Task: estimate the r²SCAN result for Au4AgIn (#12) (+1.6% uniaxial strain along [001], other dimensions held) (remark: without LO-TO splitting).
Answer: highest-frequency Γ mode without LO–TO splitting 139 1/cm

Q: What does r2SCAN+rVV10 give for amorphous Si52B28Ge12Sr8 oxide (remark: a learned potential made the glass)?
A: The mass per unit volume is 2.57 g/cm3.

Task: estimate the r²SCAN result for Mg2LiY (#123) (1 + 1 superlattice).
Answer: enthalpy of formation -0.06 eV per atom

Task: estimate the GW (G₀W₀@HSE06) result for MnF3 (C2/c).
Answer: calculated E_gap 4.13 eV